DFT results

Task: estimate the MS2 result for SnSi3 in P-4m2.
Answer: cell volume V (4 atoms) 93.12 Å³ and volume per atom 23.28 Å³

Task: estimate the r2SCAN+D3(BJ) result for Ga4N3P in P-43m.
Answer: cell volume V 108.2 Å³ and number of atoms in the cell 8

Q: What does r2SCAN+rVV10 give for C8H8HoNO9 in P-1?
A: The cell volume V (Z = 2) is 535.7 Å³.

Task: estimate the r2SCAN+D4 result for ThTe2Br2 in P-1.
Answer: cell volume V (Z = 2) 371.9 Å³